crystal	symmetry	system	theory	remark	result
Ba2CuUO6	I4/mmm	-	HSE06 hybrid DFT	-	optical dielectric constant 4.41; refractive index n 2.10; Δn 0.093; below-bandgap Fresnel reflectance 0.126; clamped-ion polarisability 18.9 Å³ per formula unit
Rh1 S4 Sb1	C2/m	p-type carriers	r2SCAN + SOC	The undoped crystal's own electrons and holes change the coefficient by 10 μV/K or more up to 10¹⁸ per cm³ at 900 K, and the second set's often at heavier doping and lower temperature too. Those values hang on the gap, and on giving electrons and holes the same relaxation time. r2SCAN usually makes a gap too narrow. HSE06 gives these bands a gap of 1.69 eV	Seebeck coefficient at 600 K and a carrier concentration of 1e+18 cm⁻³ 781 μV/K; Seebeck coefficient at 600 K and a carrier concentration of 1e+19 cm⁻³ 582 μV/K; Seebeck coefficient at 600 K and a carrier concentration of 1e+20 cm⁻³ 384 μV/K; Seebeck coefficient at 600 K and a carrier concentration of 1e+21 cm⁻³ 190 μV/K
In1 Ni3 Y3	Cmcm	-	r2SCAN meta-GGA	-	abs. cross section per particle volume (small sphere in water, 400–700 nm) 18 μm²/μm³; abs. cross section per particle volume (small sphere in water, 700–1350 nm) 5.9 μm²/μm³
PdPt6B3	P1	-	r2SCAN meta-GGA	-	reflectivity for light of wavelength 450 nm 52 %; reflectivity for light of wavelength 550 nm 54 %; reflectivity for light of wavelength 633 nm 56 %; reflectivity for light of wavelength 650 nm 57 %
rhombohedral Bi	R-3m	-	r2SCAN+rVV10	-	imaginary part of the interband dielectric function at 0.5 eV 86; imaginary part of the interband dielectric function at 0.75 eV 71; imaginary part of the interband dielectric function at 1 eV 67; imaginary part of the interband dielectric function at 1.25 eV 67; imaginary part of the interband dielectric function at 1.5 eV 61; imaginary part of the interband dielectric function at 2 eV 46
Ag3 As2 O8	P21/c	-	r2SCAN meta-GGA	-	second-order elastic constant C46 7.5 GPa
TiAl (101)/TiSi2 (010) (Fddd) junction	-	-	r2SCAN+rVV10	-	interface separation energy 3.25 J/m2; shortest nearest-neighbour distance across the interface 2.45 Å; ΔΦ (TiAl relative to TiSi2) 0.04 eV
Au1 Ba6 Ir2	P-31m	-	r2SCAN meta-GGA	-	lightness (L*) 66; CIELAB a* (+ red, − green) 4; CIE b* -2; CIELAB chroma 5
Ca2MgPt7P3	I-4m2	neutral Pt vacancy (site 2 of 4), 26-atom cell	r2SCAN meta-GGA	-	N(E) within ~0.4 eV of EF 0.328 states/eV per atom
NbWSeS3	Pm	-	r2SCAN+rVV10	-	bare plasma frequency ωpl 2.09 eV; Fermi velocity vF (rms) 2.95 ×10⁵ m/s; product of resistivity and mean free path 34.1 ×10⁻¹⁶ Ω m²; minimum plasma frequency 0.40 eV; maximum plasma frequency 3.01 eV; resistivity–mean free path product along the best axis 16.8 ×10⁻¹⁶ Ω m²
In3BN4	P63mc	P substituting for N (site 1 of 2), 1 in 16	HSE06 hybrid DFT	-	calculated max. energy gap near EF 0.582 eV; calculated ε(lowest unoccupied) − ε(highest occupied) 0.582 eV
Ag1 Al2 Cu1 Te4	I-42m	silver monovacancy	HSE06 hybrid DFT	-	(-/0) charge transition level above the VBM 0.07 eV; (-/0) charge transition level below the CBM 1.42 eV
alpha-VTeO4	-	-	r2SCAN+U+rVV10	-	hole effective mass parallel to the layers 4.1 m₀; density-of-states mass md* for holes 6.8 m₀; valence-band effective DOS at 300 K 4.4e+20 cm^-3; E(VB) − E(VB−1) in the spin channel of the valence-band maximum 0.00 eV; energy distance to the opposite-spin VBM 1.64 eV
C6H12MgO14P2	P-1	negative charge carriers (e⁻)	r2SCAN + SOC	-	highest power factor normalised by the relaxation time at 300 K 7.1 ×10¹⁰ W/(m K² s); highest power factor normalised by the relaxation time at 600 K 10 ×10¹⁰ W/(m K² s); highest power factor normalised by the relaxation time at 900 K 11 ×10¹⁰ W/(m K² s)
Mn5ON4	Immm	-	r2SCAN meta-GGA	-	logarithmic derivative of the magnetic moment with respect to volume 0.65; bulk modulus −V(∂P/∂V) 177 GPa
Ir2 Mg1 Pa2	P4/mbm	-	r2SCAN meta-GGA	-	Pa 6d projected DOS at the Fermi level (states/eV per Pa atom) 0.80; Pa 5f projected DOS at the Fermi level (states/eV per Pa atom) 1.25; Ir 5d projected DOS at the Fermi level (states/eV per Ir atom) 0.14
B2 Ir2 La1 N2 Y1	P4mm	-	r2SCAN meta-GGA	-	volume 13.6 A^3/atom
Zn4Se3S	R3m	at 300 K	r2SCAN meta-GGA	-	frequency ω at which the normalized cumulative κL reaches 50% 41 cm-1; frequency ω at which the normalized cumulative κL reaches 90% 90 cm-1
CaMn6Ge6	P6/mmm	-	r2SCAN meta-GGA	-	nearest-neighbour Mn–Ge distance 2.52 Å; shortest Ge–Ge bond length 2.56 Å; nearest-neighbour Ca–Ge distance 2.80 Å
Hf7 Ni9 Ti2	Cm	-	r2SCAN meta-GGA	-	volume 15.3 A^3/atom
Ba1 Be1 O4 Si1	Cm	-	r2SCAN meta-GGA	-	optical dielectric constant 2.82; lattice contribution to the permittivity ε_latt 6.28; refractive index n 1.68; Δn 0.025; below-bandgap Fresnel reflectance 0.064; clamped-ion polarisability 8.63 Å³ per formula unit
Mn2Fe2In3Ga	Fmmm	-	SevenNet-l3i5 (machine-learned potential)	not the ground state; doubtful: it relaxed to a cell whose proportions differ from the given one's by over 8%	polycrystalline shear modulus in the Voigt-Reuss-Hill approximation 27.53 GPa; E_VRH 76.00 GPa; highest zone-center phonon frequency of the computed cell 252.0 cm-1; polycrystalline Poisson's ratio ν (Hill average) 0.381; longitudinal acoustic velocity (polycrystalline average) 4.177 km s⁻¹; shear sound speed (polycrystalline) 1.835 km s⁻¹
Ag1 Au2 Sr2	Immm	-	r2SCAN meta-GGA	-	shortest Au–Au bond length 2.90 Å; nearest-neighbour Ag–Au distance 2.92 Å; nearest-neighbour Sr–Au distance 3.21 Å
In1 Mn2 Na3 S6	P-1	-	r2SCAN meta-GGA	-	energy above the hull (EAH) 27 meV per atom; energy of cohesion 3.59 eV atom⁻¹; density 3.44 g cm⁻³